Computed values

formula & symmetry & case & theory & DOS near E$_{F}$ (about ±0.4 eV) [states/eV per atom] \\
\hline
La$_{5}$Zn$_{2}$Sn & I4/mcm & neutral antisite tin on the zinc sublattice, 32-atom cell & r2SCAN+SOC & 1.064 \\